First-principles data

monoclinic In₂TiF₈ (C2/m) | r2SCAN+U+rVV10 | distance to the convex hull 131 meV/atom | crystal density 4.26 g/cc
amorphous Sb22As19Se59 | r2SCAN+rVV10 (remark: a learned potential made the glass; this method failed its lab check; its conductivities tend to be low) | Allen–Feldman thermal conductivity κAF at T = 100 K 0.144 W m-1 K-1 | Allen–Feldman thermal conductivity κAF at T = 150 K 0.153 W m-1 K-1 | Allen–Feldman thermal conductivity κAF at T = 200 K 0.157 W m-1 K-1 | Allen–Feldman thermal conductivity κAF at T = 250 K 0.159 W m-1 K-1 | Allen–Feldman thermal conductivity κAF at T = 400 K 0.161 W m-1 K-1 | Allen–Feldman thermal conductivity κAF at T = 500 K 0.162 W m-1 K-1